Calculated properties

formula & space group & case & functional & remark & result \\
\hline
Rb₂CuAuCl₆ & I4/mmm, No. 139 & - & HSE06 with spin-orbit coupling & - & HSE06+SOC band gap 1.20 eV; VBM spin splitting (HSE06) 0.000 meV; VBM Rashba splitting coefficient calculated with HSE06 0.00 eV Å; HSE06 spin-splitting energy ΔE at the CBM 0.000 meV; HSE06 Rashba coefficient α_R at the CBM 0.00 eV Å; HSE06 VBM valley splitting 0.000 meV \\
ZrNbN & P3m1 & - & DFT (LDA) & - & volume per atom 14.3 Å3/atom \\
ScW₇ & Im3̄m, No. 229 & - & DFT-r2SCAN & - & net magnetic moment μ 0.00 μB per atom \\
rock-salt HoS & - & - & DFT-PBE & 4f moments left out & net magnetic moment μ 0.00 μB per atom \\
Si: silicon with 1 F and 2 Si added, structure 17980e & - & - & DFT-r2SCAN & - & E − E_start -0.08 eV \\
Ge₂NbSiC₂Sn₂ & P3m1, No. 156 & 1 + 1 superlattice & r2SCAN+rVV10 & doubtful: it includes the strain energy of another functional's geometry & formation enthalpy 0.53 eV atom⁻¹ \\
antifluorite K2O & Fm-3m & - & DFT (LDA) & - & lowest zone-centre optic mode frequency (negative when imaginary) 170.3 cm⁻¹ \\
PbCdOCl2 & P21/c & - & at 0 K, the Pockels tensor & - & maximum clamped Pockels coefficient r^S 0.00 pm/V; constant-strain n³r normalised by the permittivity along the field for the most favourable direction 0.00 pm/V; maximum clamped electro-optic figure of merit n³r 0.00 pm/V \\
Na3NbO4 & C2 & - & DFT-HSE06 & - & calculated smallest direct gap 5.77 eV \\
PbLa₂SnO₆ & R3, No. 146 & - & rSCAN & - & directionally averaged hole effective mass (harmonic mean) 2.027 m0 \\
zinc-doped GaSb containing 14 mol% AlSb, with a dopant concentration of 10^19.3 cm⁻³, after growth in 10^−1 bar of hydrogen at 700 °C and anion share 0.9 followed by annealing at 400 °C & - & - & VASP (PBEsol) & - & log10 p (cm^-3) 19.33; decimal logarithm of the solubility in atoms per cubic centimetre 20.77; supersaturation Δμ -0.763 eV \\
WSeICl₂ & Immm, No. 71 & - & r2SCAN+rVV10 & - & mass per unit volume 5.73 g/cm³; E_compound − E_competing phases -20 meV/atom; cohesive energy per atom 3.80 eV atom⁻¹ \\